compound & space group & method & result & expt. \\
\hline
ordered BeSnAs$_{1.5}$P$_{0.5}$ & C2 & Boltzmann equation in r2SCAN+rVV10 & share of the lattice thermal conductivity that is tunnelling between modes at 300 K by the Boltzmann equation in r2SCAN 0.12 %; ratio of the best direction's lattice thermal conductivity to the worst's at 300 K by the Boltzmann equation in r2SCAN 1.06; lattice thermal conductivity in its worst direction at 300 K by the Boltzmann equation in r2SCAN 24.06 W/(m K); mean width of the phonons, as a share of their frequency, at 300 K by the Boltzmann equation in r2SCAN 0.40 %; mean lattice thermal conductivity in r2SCAN with dispersion forces at 300 K 25.0 W/(m K) & - \\
K$_{3}$BiAs$_{6}$Se$_{12}$ & P$\bar{3}$ & Boltzmann equation in r2SCAN+rVV10 & share of the lattice thermal conductivity that is tunnelling between modes at 300 K by the Boltzmann equation in r2SCAN 30.35 %; ratio of the best direction's lattice thermal conductivity to the worst's at 300 K by the Boltzmann equation in r2SCAN 1.87; lattice thermal conductivity in its worst direction at 300 K by the Boltzmann equation in r2SCAN 0.32 W/(m K); mean width of the phonons, as a share of their frequency, at 300 K by the Boltzmann equation in r2SCAN 3.75 %; mean lattice thermal conductivity in r2SCAN with dispersion forces at 300 K 0.511 W/(m K) & - \\
Ba$_{4}$OF$_{6}$ & P4$_{2}$/nmc & Boltzmann equation in r2SCAN & share of the lattice thermal conductivity that is tunnelling between modes at 300 K by the Boltzmann equation in r2SCAN 7.50 %; ratio of the best direction's lattice thermal conductivity to the worst's at 300 K by the Boltzmann equation in r2SCAN 1.16; lattice thermal conductivity in its worst direction at 300 K by the Boltzmann equation in r2SCAN 3.71 W/(m K); mean width of the phonons, as a share of their frequency, at 300 K by the Boltzmann equation in r2SCAN 3.23 %; mean lattice thermal conductivity in r2SCAN at 300 K 4.11 W/(m K) & - \\
SrZrN2 & R-3m & Boltzmann equation in r2SCAN & share of the lattice thermal conductivity that is tunnelling between modes at 300 K by the Boltzmann equation in r2SCAN 8.71 %; ratio of the best direction's lattice thermal conductivity to the worst's at 300 K by the Boltzmann equation in r2SCAN 1.34; lattice thermal conductivity in its worst direction at 300 K by the Boltzmann equation in r2SCAN 3.63 W/(m K); mean width of the phonons, as a share of their frequency, at 300 K by the Boltzmann equation in r2SCAN 6.77 %; mean lattice thermal conductivity at 300 K by the Boltzmann equation in r2SCAN 4.45 W/(m K) & - \\
In$_{2}$Te$_{2}$S & Cc & Boltzmann equation in r2SCAN+rVV10 & share of the lattice thermal conductivity that is tunnelling between modes at 300 K by the Boltzmann equation in r2SCAN 2.42 %; ratio of the best direction's lattice thermal conductivity to the worst's at 300 K by the Boltzmann equation in r2SCAN 1.72; lattice thermal conductivity in its worst direction at 300 K by the Boltzmann equation in r2SCAN 1.64 W/(m K); mean width of the phonons, as a share of their frequency, at 300 K by the Boltzmann equation in r2SCAN 1.85 %; mean lattice thermal conductivity at 300 K by the Boltzmann equation in r2SCAN 2.19 W/(m K) & - \\
HfO2 & Pca21 & Boltzmann equation in r2SCAN & share of the lattice thermal conductivity that is tunnelling between modes at 300 K by the Boltzmann equation in r2SCAN 3.39 %; ratio of the best direction's lattice thermal conductivity to the worst's at 300 K by the Boltzmann equation in r2SCAN 1.20; lattice thermal conductivity in r2SCAN at 300 K in the worst direction 10.3 W/(m K); mean width of the phonons, as a share of their frequency, at 300 K by the Boltzmann equation in r2SCAN 1.66 %; mean lattice thermal conductivity at 300 K by the Boltzmann equation in r2SCAN 11.02 W/(m K) & HfO2 (phase not stated): thermal conductivity = 1.73 W/(m K) (ceramic) \\
Ca2ZnO3 & Cmc21 & Boltzmann equation in r2SCAN & share of the lattice thermal conductivity that is tunnelling between modes at 300 K by the Boltzmann equation in r2SCAN 3.22 %; ratio of the lattice thermal conductivity in r2SCAN at 300 K in the best direction to that in the worst 2.28; lattice thermal conductivity in r2SCAN at 300 K in the worst direction 7.70 W/(m K); mean width of the phonons, as a share of their frequency, in r2SCAN at 300 K 2.1 %; mean lattice thermal conductivity at 300 K by the Boltzmann equation in r2SCAN 11.33 W/(m K) & - \\